Crystal, Space group, Functional, Weiss temperature neglecting the 4f magnetic moments [K]
FePrGe3, "I4mm, #107", r2SCAN, 386